Computed values

At the r²SCAN level, Ta₂GeC (R3m, rhombohedral) (remark: without LO-TO splitting) shows a highest zone-center phonon of 621 cm⁻¹.

At the r2SCAN+rVV10 level, Rb2YPuTe4 (P2/m) shows a nearest neighbours (Y–Te) of 3.10 Å, a nearest neighbours (Pu–Te) of 3.15 Å and a nearest neighbours (Rb–Te) of 3.60 Å.

At the r²SCAN level, Ti₅Mn₄ (P3̄m1, trigonal) shows an elastic constant (C11) of 143 GPa, an elastic constant (C12) of 44.7 GPa, an elastic constant (C13) of 37.6 GPa, an elastic constant (C33) of 186 GPa, an elastic constant (C44) of 51.6 GPa and an elastic constant (C14) of 3.1 GPa.

According to MEAM (force field), MoPd₄ (R3̄m, rhombohedral) (under biaxial strain of +1.5% in the (0001) plane) has a volume of 15.1 Å³ per atom.

At the r²SCAN level, AgNbO₃ (Cmcm, orthorhombic) shows a hole mass (along c) of 1.4 m_e, a hole mass (along b) of 1.7 m_e and a hole mass (along a) of 2.4 m_e.

At the r2SCAN+rVV10 level, amorphous Ga₁₈Ge₃₅Te₂₆Se₂₁ (remark: a learned potential made the glass) shows a density of 5.15 g/cm³.

According to r²SCAN, Sr₂Ru₂O₇ (Fd3̄m, cubic) has a bulk modulus of 162 GPa.

At the HSE level, an Y vacancy defect in YAg₂GaS₄ (P1, triclinic) (Wyckoff position 1a (0.86, 0.08, 0.44)) (remark: further charges may be stable) shows a transition level above valence band (-1/-3) of 0.93 eV and a transition level below conduction band (-1/-3) of 0.83 eV.

According to r²SCAN, LaPt₂Sb₂ (P2₁/m, monoclinic) has a formation energy of -0.99 eV per atom.

According to HSE, a disordered solid solution of Cu₂ZnSiSe₂.₅S₁.₅ (Pmn2₁, orthorhombic) has a calculated band gap of 1.98 eV.

At the r2SCAN+rVV10 level, Fr2PaBr6 (Fm-3m) shows a mean Bader charge (Fr) of 0.87 e, a mean Bader charge (Pa) of 2.29 e and a mean Bader charge (Br) of -0.67 e.

At the r²SCAN level, Sr₂BiIn₃O₈ (R3m, rhombohedral) (calculated at 300 K) shows a frequency below which heat is carried in 100 nm grains (50%) of 51 cm-1 and a frequency below which heat is carried in 100 nm grains (90%) of 159 cm-1.

According to r²SCAN, CoIr₂Pt (P4mm, tetragonal) has a calculated band gap with spin-orbit coupling of 0.00 eV.

According to r²SCAN, CrBON (Pmc21) has a distance to the next valence band of its spin of 0.00 eV.

According to r2SCAN+rVV10, a neutral O interstitial defect in TiMo₃S₇Te (P3m1, trigonal) (36-site supercell) (remark: doubtful: the average over energy may be far from the value at the Fermi level itself, and can even change the other way) has a density of states within about 0.4 eV of the Fermi level of 0.142 states/eV per atom.

At the DFT-LDA level, BaCuBi (P6̄m2, hexagonal) shows a lowest optical phonon at the zone centre (negative if imaginary) of 75.30 cm⁻¹.

According to DFT-LDA, rock-salt AgBr (Fm3̄m, cubic) (remark: of the electrons alone, at long wavelengths) has a refractive index of 2.63 and a birefringence of 0.000. In experiments on it, the refractive index is 2.313 (at 496 nm, 299 K).

According to r2SCAN+rVV10, Ba₄O₃ (P4̄3m, cubic) has an electrons outside the atoms per formula unit of 0.29.

At the r²SCAN level, Be₂(BO₃)I (R3̄c, rhombohedral) shows a field gradient Vzz (I) of 43.4 ×10²¹ V/m², a field gradient's asymmetry (I) of 0.00, a quadrupole coupling size (I) of 722 MHz and a highest NQR line (I) of 217 MHz.

At the vdW-DF-cx level, SrCa₂SnO (P4/mmm, tetragonal) (remark: without LO-TO splitting) shows a highest zone-center phonon of 327 cm⁻¹.

According to r2SCAN+SOC, Sr₃Ta₄O₁₂F₂ (R3̄m, rhombohedral) has a valence spin splitting of 0.00 meV, a valence spin splitting coefficient α of 0.00 eV Å, a conduction spin splitting of 0.00 meV and a conduction spin splitting coefficient α of 0.00 eV Å.

At the r2SCAN+rVV10 with HSE06 band edges level, F at the Te position in stannite Cu₂CdSnTe₄ (defect formation energy minimized over growth conditions) shows a formation energy with Fermi level at valence band top (charge +1) of 1.35 eV, a formation energy with Fermi level at valence band top (charge 0) of 1.89 eV and a formation energy with Fermi level at valence band top (charge -1) of 2.04 eV.

At the r2SCAN+rVV10 level, R3̄m Sb(0001)/C2/c SnNb₂O₆(001) shows a shortest distance across of 2.93 Å and an interface dipole of -0.61 eV.

At the HSE06+SOC level, holes in Y₂MoO₆ (C2/c, monoclinic) shows a Seebeck coefficient at 300 K (doping 1e+18 per cm³) of 655 μV/K, a Seebeck coefficient at 300 K (doping 1e+19 per cm³) of 456 μV/K, a Seebeck coefficient at 300 K (doping 1e+20 per cm³) of 255 μV/K and a Seebeck coefficient at 300 K (doping 1e+21 per cm³) of 38 μV/K.

According to r²SCAN, CsPbF5 (Imma) has a volume of 21.8 Å³ per atom.

According to r²SCAN, FeSb₂ (Pnnm, orthorhombic) has a rms displacement along one axis at 0 K (Fe) of 0.040 Å and a rms displacement along one axis at 0 K (Sb) of 0.035 Å.

According to r²SCAN, Mg₂InSbN₄ (Pmn2₁, orthorhombic) has an electron Frohlich coupling of 0.433, an electron polaron binding of 34 meV, an electron polaron mass of 0.19 m_e, a hole Frohlich coupling of 1.41, a hole polaron binding of 113 meV and a hole polaron mass of 2.3 m_e.

According to HSE, the (101) facet of CaAgSb (Pnma, orthorhombic) (terminated by Sb over Ca, from the bulk band edges) has a surface ionization energy of 3.14 eV.

At the r²SCAN level, NaGeS2 (P2/m) shows an energy above hull of 15 meV/atom, a cohesive energy of 3.54 eV/atom and a density of 2.78 g/cm³.

At the optPBE-vdW level, Fe₃Al (Pm3̄n, cubic) shows a density of states within about 0.4 eV of the Fermi level of 0.751 states/eV per atom, a spin polarisation near the Fermi level of -12.74 %, a largest spin moment on one atom of 2.196 μB, a magnetocrystalline anisotropy (positive for an easy axis) of 0.000 meV/atom, a magnetocrystalline anisotropy per volume (positive for an easy axis) of 0.000 MJ/m³ and an orbital moment of the most magnetic element of 0.057 μB. In the lab, Fe3Al (D03, Fm-3m) shows an ordered moment of 1.46 μB (for Fe, 298 K, A site, neutron diffraction). In the lab, Fe3Al (Fm-3m) shows a magnetic anisotropy constant of -0.008 MJ/m³ (298 K, annealed, fully ordered, 13.9 wt% Al).

At the SCAN level, Cd5Zn2S7 (Cm) shows a calculated widest gap near the Fermi level of 1.657 eV and a calculated gap between filled and empty levels of 1.657 eV.

At the r2SCAN+rVV10 level, MgHg₄S₅ (I4̄m2, tetragonal) shows a shear modulus of 14 GPa and a Young's modulus of 40 GPa.